Calculated properties

Calculations on Y<sub>2</sub>ReB<sub>6</sub> (Pbam, orthorhombic) with DFT-r2SCAN yield an average net Bader charge per Y atom of 1.72 e, an average net Bader charge per Re atom of 0.20 e and an average net Bader charge per B atom of -0.61 e.
With r²SCAN+U, we obtain for YCrW<sub>2</sub>O<sub>8</sub> (P2/c, monoclinic) a K/G of 2.63, a longitudinal wave speed c<sub>L</sub> of 5.99 km s⁻¹, a S-wave velocity V<sub>S</sub> of 3.01 km s⁻¹, a mean sound velocity v<sub>m</sub> of 3.37 km s⁻¹, a Debye temperature (Θ<sub>D</sub>) of 442 K and a glass limit of κ<sub>lat</sub> of 1.3 W m-1 K-1.
With DFT-r2SCAN, we obtain for Sc<sub>4</sub>RhCu<sub>2</sub>Zn (R-3m, rhombohedral) a reflection dip wavelength λ<sub>dip</sub> of 420 nm and a reflectance at the dip of 35 %.
With DFT-HSE06, we obtain for SrNpVO<sub>6</sub> (P312, trigonal) a theoretical band gap of 2.36 eV.
Calculations on Na<sub>2</sub>Li (P4/nmm, tetragonal) with DFT-r2SCAN yield a magnetic moment per atom of 0.00 μ_B/atom.
Calculations on a Li interstitial in YBiO<sub>3</sub> (R3c, rhombohedral) with r²SCAN, against HSE06's band edges yield a donor CTL below the CB minimum of 1.10 eV, an acceptor ionization energy ΔE<sub>A</sub> from the valence band edge of 3.21 eV and a deepest defect level measured from the nearest band edge of 1.10 eV.
Calculations on La<sub>8</sub>RuCu<sub>2</sub> (C2/m, monoclinic) with DFT-r2SCAN yield a per-atom electron population of the occupied La(5d) states of 2.3, an E<sub>F</sub>-referenced center of mass of the occupied La 5d partial DOS of -1.30 eV, a per-atom electron population of the occupied La(4f) states of 0.1, an E<sub>F</sub>-referenced center of mass of the occupied La 4f partial DOS of -1.17 eV, a per-atom electron population of the occupied Ru(4d) states of 7.3 and an E<sub>F</sub>-referenced center of mass of the occupied Ru 4d partial DOS of -2.06 eV.
Calculations on Cu2MgAlS4 (I-42m) with DFT-r2SCAN yield a per-atom electron population of the occupied Cu(3d) states of 9.6, an E<sub>F</sub>-referenced center of mass of the occupied Cu 3d partial DOS of -1.94 eV, a per-atom electron population of the occupied Al(3p) states of 1.6, a per-atom electron population of the occupied S(3p) states of 5.0 and an E<sub>F</sub>-referenced center of mass of the occupied S 3p partial DOS of -3.29 eV.
Calculations on the tetragonal CdAs<sub>2</sub>(100)/tetragonal AgLaOS(001) heterojunction with r²SCAN+rVV10 with HSE06 band edges yield a valence band lineup (CdAs<sub>2</sub> measured from AgLaOS) of 0.00 eV and a conduction band lineup (CdAs<sub>2</sub> measured from AgLaOS) of -1.49 eV.
Calculations on Ba3TiMoO8 (R3m) with DFT-r2SCAN yield a density of 5.20 g/cm3.
With evGW@r²SCAN, we obtain for antimony pentachloride (SbCl<sub>5</sub>) (P2<sub>1</sub>/c, monoclinic) a theoretical band gap of 4.89 eV.
Calculations on a Zn self-interstitial in Zn<sub>3</sub>BeS<sub>4</sub> (I-42m, tetragonal) with r²SCAN with HSE06 band edges (remark: further charges may be stable) yield a (+2/+1) charge transition level above the VBM of 2.64 eV, a (+2/+1) charge transition level below the CBM of 1.36 eV, a (+1/0) charge transition level above the VBM of 2.65 eV, a (+1/0) charge transition level below the CBM of 1.35 eV, a (0/−2) charge transition level above the VBM of 3.48 eV and a (0/−2) charge transition level below the CBM of 0.52 eV.
With r²SCAN+U shifted to the HSE06 gap, we obtain for h-thulium manganite a n<sub>⊥c</sub> (λ = 589 nm) of 2.15 and a refractive index along the c axis at 589 nm of 2.21.
Calculations on Sc5Sn3 on ZnO(10-10) with r²SCAN with HSE06 band edges (remark: this method failed its lab check) yield an n-type SBH of -0.17 eV and a p-type SBH of 2.67 eV.
Calculations on TiNb<sub>14</sub>Pt (Cmmm, orthorhombic) with DFT-r2SCAN yield an average Bader volume per Ti atom of 11.8 Å³, an average Bader volume per Nb atom of 17.7 Å³ and an average Bader volume per Pt atom of 23.9 Å³.
With r²SCAN+rVV10, we obtain for Cs<sub>3</sub>SrMg<sub>2</sub>Cl<sub>9</sub> (P-3m1, trigonal) a theoretical smallest valence-to-conduction band separation at the same k-point of 5.85 eV.
Calculations on Bi<sub>3</sub>O<sub>2</sub>S<sub>3</sub> (I4/mmm, tetragonal) with r²SCAN+SOC (remark: The undoped crystal's own electrons and holes change the coefficient by 10 μV/K or more up to 10¹⁹ per cm³ at 300 K, up to 10²⁰ at 600 K and up to 10²¹ at 900 K, and the second set's often at heavier doping and lower temperature too. Those values, of which some even have their sign reversed, hang on the gap, and on giving electrons and holes the same relaxation time. r2SCAN usually makes a gap too narrow. HSE06 gives these bands a gap of 0.36 eV) yield an intrinsic carrier concentration at 300 K of 5e+18 per cm³, an intrinsic carrier concentration at 600 K of 3.3e+19 per cm³ and an intrinsic carrier concentration at 900 K of 7.5e+19 per cm³.
With DFT-r2SCAN, we obtain for CuZr<sub>4</sub>S<sub>8</sub> (F-43m, cubic) a magnetic moment per atom of 0.00 μ_B/atom.
Calculations on Ti<sub>2</sub>Pt<sub>3</sub> (C2/m, monoclinic) with SevenNet-l3i5 (machine-learned potential) yield a lowest zone-center optical phonon frequency (negative if imaginary) of 81.82 cm⁻¹.
With r²SCAN+rVV10, we obtain for Rb3SmHo2Te6 (C2/m) (remark: 4f levels left out) an energy above hull (E<sub>hull</sub>) of 1 meV atom⁻¹ and a density of 5.64 g/cm3.
With DFT-r2SCAN, we obtain for AgBi<sub>2</sub>S<sub>3</sub>F (P2<sub>1</sub>/m, monoclinic) a bulk modulus K of 42 GPa.
With DFT-r2SCAN, we obtain for CaRuPb<sub>2</sub>O<sub>6</sub> (R3, rhombohedral) (R3 atomic arrangement with 71% mixed pairs) a magnetic moment per atom of 0.21 μ_B/atom.
With PBEsol+D3, we obtain for Al<sub>2</sub>GaP<sub>2</sub>As (I4mm, tetragonal) a DOS within ~0.2 eV of E<sub>F</sub> of 0.435 states/eV per atom.
With r²SCAN+rVV10, we obtain for C34H35N3O2 (P1) a per-atom electron population of the occupied N(2p) states of 3.5 and an occupied N 2p band center relative to the valence band maximum of -4.69 eV.